Bi2CuTi4 (I4/mcm) | PET-MAD-S 1.6 (machine-learned potential) | cell volume (28 atoms): 547.5 Å³
hexagonal tungsten disilicide (P6222) | SevenNet-0 (machine-learned potential) | unit cell volume: 123.0 Å³ | number of formula units Z: 3
FeInO6Zn3 (R3m) | r2SCAN+U | cell volume V (hexagonal axes): 392.4 Å³ | number of formula units Z: 3 | volume per atom: 11.89 Å³
4H-silicon carbide | r2SCAN | conventional cell volume (8 atoms): 82.55 Å³ | volume per atom: 10.32 Å³
Mo2Ru (P4/mmm) | PET-MAD-S 1.6 (machine-learned potential) | cell volume V: 90.10 Å³ | number of atoms in the cell: 6
CoGeNiSi (P21) | PBE | volume of the unit cell (Z = 2): 95.79 Å³
AuO3Sc (Cmmm) | SCAN+rVV10 | volume of the conventional unit cell (Z = 4): 254.7 Å³
Cs2K3O (Immm) | PBEsol | volume of the conventional unit cell: 701.0 Å³ | number of atoms in the cell: 12 | volume per atom: 58.42 Å³
Cs5GdS4 (I-4) | PBE | cell volume V (20 atoms): 911.4 Å³
C14 Laves phase Fe2Nb (P63/mmc) | MACE-MPA-0 (machine-learned potential) | volume of the conventional unit cell (Z = 4): 160.1 Å³ | volume per atom: 13.34 Å³
Ge2NiPd (Pmn21) | PBE | unit cell volume: 121.7 Å³ | number of atoms in the cell: 8 | volume per atom: 15.22 Å³
TiV2Mo3B4 (Amm2) | r2SCAN | conventional cell volume (Z = 2): 215.6 Å³
AuCuSn8 (C222) | SevenNet-l3i5 (machine-learned potential) | cell volume: 509.5 Å³ | number of atoms in the cell: 20
AlC4SiTi6 (P-6m2) | MACE-MPA-0 (machine-learned potential) | volume of the conventional unit cell: 148.2 Å³ | number of atoms in the cell: 12
Bi2Rb3 (C2/c) | PBE | cell volume V (20 atoms): 976.9 Å³
Mg4IrPdIn2 (P-6m2) | vdW-DF3-opt1 | unit-cell volume (Z = 1): 154.5 Å³